DFT results

When Ba2CuGe2Si [Fmmm] is calculated with r2SCAN, the cell volume V (Z = 8) is 1258 Å³.
We ran PBEsol on InAgRh₂ [P4/mmm] and found that its unit cell volume is 62.75 Å³ and its number of atoms in the cell is 4.
When InCu₂Sr₂ [Immm] is calculated with PET-OMat-S (machine-learned potential), the cell volume is 260.1 Å³, the number of atoms in the cell is 10 and the volume per atom is 26.01 Å³.
When RuCo₃La₂ [Cm] is calculated with r2SCAN, the unit-cell volume (Z = 2) is 211.7 Å³.
When Mg4Pt2AgPd5 [C2/m] is calculated with PBEsol, the volume of the conventional unit cell is 369.5 Å³ and the number of formula units Z is 2.
When Cs2SrCaBr6 [Fm-3m] is calculated with PET-MAD-S 1.6 (machine-learned potential), the unit cell volume is 1586 Å³ and the number of atoms in the cell is 40.
We ran PET-OMat-S (machine-learned potential) on Co₆USc₃Ge₂ [P3m1] and found that its cell volume V (Z = 1) is 171.9 Å³.
We ran PBEsol on CuAu-ordered CuAlSe2 [P-4m2] and found that its cell volume V (4 atoms) is 85.26 Å³.
When InPtSi₂ [P2₁/m] is calculated with r2SCAN, the unit cell volume (Z = 8) is 606.1 Å³.
When Zn₄Sb₂Te₃ [P4̄m2] is calculated with r2SCAN+rVV10, the unit-cell volume is 1073 Å³ and the number of atoms in the cell is 36.
When Ag₂Lu [I4/mmm] is calculated with r2SCAN, the volume of the unit cell (6 atoms) is 120.4 Å³.
When LiCmCu2P2 [P-3m1] is calculated with r2SCAN, the volume of the unit cell (6 atoms) is 91.68 Å³.
We ran PBE on PdTe2 [P-3m1] and found that its unit cell volume (Z = 1) is 78.26 Å³ and its volume per atom is 26.09 Å³.
We ran PBEsol on RhRb₂F₆ [P3̄m1] and found that its unit cell volume (Z = 1) is 145.0 Å³.
When CaNa₂K₂P₁₄ [R3̄] is calculated with HSE06, the unit cell volume (hexagonal axes, 57 atoms) is 1667 Å³ and the volume per atom is 29.25 Å³.
When TlAsF₆ [R3̄] is calculated with PBEsol, the unit cell volume (hexagonal axes, 24 atoms) is 368.1 Å³ and the volume per atom is 15.34 Å³.
We ran r2SCAN+rVV10 on La₅Sb₃ [P6₃/mcm] and found that its volume of the unit cell is 522.9 Å³ and its number of atoms in the cell is 16.
When Au3Cu3Sn2 [Amm2] is calculated with PET-OMat-S (machine-learned potential), the conventional cell volume is 280.2 Å³ and the number of atoms in the cell is 16.
When AgBaO₂ [Cmmm] is calculated with HSE06, the conventional cell volume (Z = 2) is 133.8 Å³.
We ran r2SCAN+U on CrLiCs₂O₄ [Cc] and found that its conventional cell volume (32 atoms) is 598.7 Å³.
We ran PBEsol on La₃Si₂ [P4/mbm] and found that its cell volume (Z = 2) is 267.7 Å³.
We ran r2SCAN on Pb₃As₂ [R3̄m] and found that its cell volume V (hexagonal axes, Z = 3) is 442.0 Å³.
When CoNbTe₂ [P3m1] is calculated with rVV10, the volume of the unit cell is 98.18 Å³, the number of formula units Z is 1 and the volume per atom is 24.55 Å³.
When LiTl₂SbI₆ [Fm3̄m] is calculated with LDA, the cell volume V (Z = 4) is 1439 Å³.